First-principles data

When hafnium lead carbide MAX phase is calculated with DFT (PBEsol), the electrical resistivity anisotropy ratio (max/min) is 3.72, the phonon-limited resistivity along the most conductive direction at 300 K is 11.61 μΩ-cm, the resistivity of a square wire of width 8 nm at 300 K is 20.7 μΩ-cm, the electron momentum relaxation time at 300 K (Drude model) is 11.8 fs, the DFT-PBEsol intraband plasma frequency is 5.20 eV and the electron-phonon resistivity at 77 K in the Ziman approximation is 2.69 μΩ-cm.
We ran DFT (PBEsol) on Li$_5$Tl$_2$ [R$\bar{3}$m] and found that its electrical resistivity anisotropy ratio (max/min) is 1.04, its phonon-limited resistivity along the most conductive direction at 300 K is 18.20 μΩ-cm, its resistivity of a square wire of width 8 nm at 300 K is 32.2 μΩ-cm, its electron momentum relaxation time at 300 K (Drude model) is 8.0 fs, its DFT-PBEsol intraband plasma frequency is 5.77 eV and its electron-phonon resistivity at 77 K in the Ziman approximation is 3.36 μΩ-cm.
We ran DFT (PBEsol) on Zr$_2$PbC MAX phase and found that its electrical resistivity anisotropy ratio (max/min) is 3.00, its phonon-limited resistivity along the most conductive direction at 300 K is 13.93 μΩ-cm, its resistivity of a square wire of width 8 nm at 300 K is 23.9 μΩ-cm, its electron momentum relaxation time at 300 K (Drude model) is 11.9 fs, its DFT-PBEsol intraband plasma frequency is 4.80 eV and its electron-phonon resistivity at 77 K in the Ziman approximation is 2.74 μΩ-cm.
When BaIrP [P2$_1$3] is calculated with DFT (PBEsol), the electrical resistivity anisotropy ratio (max/min) is 1.00, the phonon-limited resistivity along the most conductive direction at 300 K is 66.69 μΩ-cm and the resistivity of a square wire of width 8 nm at 300 K is 105.9 μΩ-cm.
We ran DFT (PBEsol) on D022-TiGa$_3$ [I4/mmm] and found that its electrical resistivity anisotropy ratio (max/min) is 1.11, its phonon-limited resistivity along the most conductive direction at 300 K is 11.31 μΩ-cm, its resistivity of a square wire of width 8 nm at 300 K is 28.1 μΩ-cm, its electron momentum relaxation time at 300 K (Drude model) is 19.3 fs, its DFT-PBEsol intraband plasma frequency is 4.66 eV and its electron-phonon resistivity at 77 K in the Ziman approximation is 1.55 μΩ-cm.